[GGA-PBE] Fe1 H7 Mn1 Na1 (space group No. 160): crystal density = 2.35 g cm⁻³, energy above the convex hull of competing phases = 104 meV per atom, energy of cohesion = 2.53 eV/atom